Simulation summary

According to r2SCAN+rVV10, BiTeSe [C2/m] has a mean Bi on-site force constant of 85 N/m, a mean Te on-site force constant of 87 N/m and a mean Se on-site force constant of 81 N/m.